r2SCAN-L predicts that SrGeSe2 (Cm, No. 8) has a unit-cell volume of 229.4 Å³, a number of formula units Z of 2 and a volume per atom of 28.68 Å³.
PW91 gives In3ScO6 (Cm, No. 8) a unit-cell volume (20 atoms) of 270.7 Å³.
MACE-MPA-0 (machine-learned potential) gives Cu8Ni2RuCo (I4/mmm, No. 139) a unit-cell volume (Z = 2) of 285.8 Å³.
DFT-PBEsol predicts that ordered Cd0.4Zn0.6Te (R3m, No. 160) has a unit-cell volume (hexagonal axes) of 910.6 Å³ and a number of atoms in the cell of 30.
DFT (r2SCAN) predicts that IrMg2H4 (I4/mmm, No. 139) has a unit-cell volume of 138.5 Å³ and a number of atoms in the cell of 14.
DFT (r2SCAN) predicts that hR3-calcium disilicide has a unit-cell volume (hexagonal axes) of 201.7 Å³, a number of atoms in the cell of 9 and a volume per atom of 22.41 Å³.
rev-vdW-DF2 predicts that SnBiSbTe4 (R3m) has a unit-cell volume (hexagonal axes, 21 atoms) of 700.4 Å³.
DFT (r2SCAN) predicts that NaCm(SO4)2 (P-1, No. 2) has a unit-cell volume (24 atoms) of 304.1 Å³ and a volume per atom of 12.67 Å³.
optPBE-vdW gives LuMoO4Cl (P-1) a unit-cell volume of 240.9 Å³ and a number of formula units Z of 2.
MACE-MPA-0 (machine-learned potential) gives TaSiNi12Ga2 (I4/mmm, No. 139) a unit-cell volume (32 atoms) of 369.0 Å³.
PET-OMat-S (machine-learned potential) gives Cs2MnF6 (P-3m1) a unit-cell volume (Z = 1) of 174.5 Å³.
MACE-MPA-0 (machine-learned potential) gives WTiO5 (I4mm, No. 107) a unit-cell volume (14 atoms) of 251.4 Å³.
PET-MAD-S 1.6+D3(BJ) (machine-learned potential) gives clinopyroxene magnesium metagermanate a unit-cell volume (Z = 8) of 429.2 Å³.
DFT-PBEsol gives rubidium cobalt fluoride (P4/mmm, No. 123) a unit-cell volume (Z = 1) of 67.73 Å³ and a volume per atom of 13.55 Å³.
DFT-PBEsol gives Si3C5 (P-43m, No. 215) a unit-cell volume of 74.25 Å³, a number of formula units Z of 1 and a volume per atom of 9.281 Å³.
DFT-PBEsol predicts that PbCs2GeSb2 (Cm, No. 8) has a unit-cell volume (Z = 4) of 922.9 Å³.
DFT (r2SCAN) gives Zn2HgCdS4 (Aem2, No. 39) a unit-cell volume of 717.4 Å³ and a number of formula units Z of 4.
DFT (r2SCAN) predicts that AgZn4Ga3 (C2/m) has a unit-cell volume of 257.4 Å³, a number of formula units Z of 2 and a volume per atom of 16.09 Å³.
B3LYP gives HgCr2Se4 (Fd-3m) a unit-cell volume (56 atoms) of 1333 Å³.
r2SCAN+rVV10 predicts that InTe3 (Cmcm, No. 63) has a unit-cell volume of 491.2 Å³, a number of atoms in the cell of 16 and a volume per atom of 30.70 Å³.
PET-MAD-S 1.6 (machine-learned potential) predicts that zinc-blende tin monosulfide has a unit-cell volume (8 atoms) of 271.3 Å³.
rVV10 predicts that P2Te3 (C2/m, No. 12) has a unit-cell volume of 272.9 Å³ and a number of formula units Z of 2.
DFT (r2SCAN) gives scandium aluminate (Cm, No. 8) a unit-cell volume of 215.8 Å³, a number of formula units Z of 4 and a volume per atom of 10.79 Å³.
DFT-PBEsol predicts that Al4ZnAs4Se (R3m, No. 160) has a unit-cell volume (hexagonal axes, Z = 3) of 682.8 Å³.